First-principles data

Calculations on Zn5SSe3Te [Imm2, #44] with PET-OMAD-S (machine-learned potential) yield a volume of the unit cell of 455.4 Å³ and a number of formula units Z of 2.
With r²SCAN, we obtain for In2PS [P4/mmm, #123] a unit cell volume (4 atoms) of 84.72 Å³.
Calculations on Sn3SeTe2 [P-3m1] with r²SCAN yield a cell volume V of 183.0 Å³, a number of formula units Z of 1 and a volume per atom of 30.50 Å³.
Calculations on Cu3Ga3Se4S2 [C2] with HSE06 yield a volume of the unit cell (24 atoms) of 504.5 Å³.
Calculations on Ag3Li3NAs [P3m1, #156] with PBEsol yield a unit cell volume (Z = 1) of 116.9 Å³.
With HSE06, we obtain for Ti2Sr2O5 [P4/mmm, #123] a conventional cell volume of 116.4 Å³ and a number of formula units Z of 1.
Calculations on EuB2O3F2 [P63cm, #185] with r²SCAN yield a unit-cell volume (Z = 2) of 157.9 Å³.
Calculations on Rb2NaCo3F12 [C2/m] with PBE+U yield a unit cell volume of 569.2 Å³ and a number of formula units Z of 2.
With r²SCAN, we obtain for GaAgAu4 [Cmmm, #65] a unit cell volume of 206.3 Å³, a number of formula units Z of 2 and a volume per atom of 17.19 Å³.
With r²SCAN, we obtain for AuAg2Gd6 [P-62m, #189] a unit cell volume (9 atoms) of 252.7 Å³.
Calculations on Ce2AsI2 [P-3m1, #164] with r2SCAN+rVV10 yield a unit cell volume of 176.7 Å³ and a number of atoms in the cell of 5.
With r2SCAN+rVV10, we obtain for Ti2MoHg [P4/mmm] a conventional cell volume of 67.48 Å³ and a number of atoms in the cell of 4.
Calculations on Ti2ZrN3 [Immm, #71] with PET-OMAD-S (machine-learned potential) yield a unit cell volume of 122.2 Å³ and a number of atoms in the cell of 12.
With r²SCAN, we obtain for BeGePAs [I212121] a cell volume of 297.7 Å³, a number of formula units Z of 4 and a volume per atom of 18.61 Å³.
Calculations on Ag8GaAl7S16 [I-4] with r²SCAN yield a cell volume V of 1359 Å³ and a number of formula units Z of 2.
With r2SCAN+rVV10, we obtain for IrNaRb2Br6 [P-3m1, #164] a cell volume of 314.3 Å³, a number of formula units Z of 1 and a volume per atom of 31.43 Å³.
With PBEsol, we obtain for Mg4Se3Te [Cm] a unit-cell volume of 445.2 Å³, a number of formula units Z of 2 and a volume per atom of 27.83 Å³.
Calculations on CaAg2S2 [P-3m1] with r²SCAN yield a unit-cell volume (5 atoms) of 103.7 Å³.
Calculations on SnYZn2N [P4/mmm, #123] with r²SCAN yield a unit-cell volume of 87.64 Å³ and a number of formula units Z of 1.
Calculations on RhNi3Ge4 [P21/m, #11] with r²SCAN yield a conventional cell volume of 220.6 Å³ and a number of atoms in the cell of 16.
With r²SCAN, we obtain for La6RhCo2 [P-31m] a unit cell volume (9 atoms) of 294.7 Å³ and a volume per atom of 32.74 Å³.
With r²SCAN, we obtain for cubic TaC a unit cell volume of 88.80 Å³ and a number of atoms in the cell of 8.
Calculations on SnTiBa2O6 [P4/mmm, #123] with PBEsol yield a volume of the unit cell of 133.0 Å³, a number of atoms in the cell of 10 and a volume per atom of 13.30 Å³.
Calculations on lepidocrocite (FeO2H) [Cmcm] with r2SCAN+U yield a unit cell volume (16 atoms) of 140.8 Å³.
Calculations on Al2HfNd [P63/mmc, #194] with r²SCAN yield a unit cell volume of 699.8 Å³ and a number of atoms in the cell of 32.
With PBEsol, we obtain for Sn4CSi3 [Amm2, #38] a volume of the conventional unit cell of 384.0 Å³, a number of formula units Z of 2 and a volume per atom of 24.00 Å³.
Calculations on ReNa5O6 [C2/m, #12] with r²SCAN yield a cell volume of 283.9 Å³ and a number of formula units Z of 2.
Calculations on Lu4P3Sb [Cmmm] with PBEsol yield a conventional cell volume of 348.9 Å³ and a number of atoms in the cell of 16.
With r²SCAN, we obtain for Pb2CaSrS4 [P4/nmm, #129] a conventional cell volume of 418.1 Å³ and a number of formula units Z of 2.
With r²SCAN, we obtain for Tc3As7 [Im-3m] a unit-cell volume (40 atoms) of 673.2 Å³ and a volume per atom of 16.83 Å³.
Calculations on PbLiAs [P42/mmc, #131] with r²SCAN yield a unit cell volume (Z = 2) of 168.5 Å³ and a volume per atom of 28.09 Å³.
With r²SCAN, we obtain for AlPtNi [Pnma, #62] a cell volume V of 156.6 Å³ and a number of atoms in the cell of 12.